Computed values

| Crystal | Symmetry | Functional | net magnetic moment μ [μB/atom] |
|---|---|---|---|
| Sr5Co2N4 | P4/ncc | r2SCAN | 0.00 |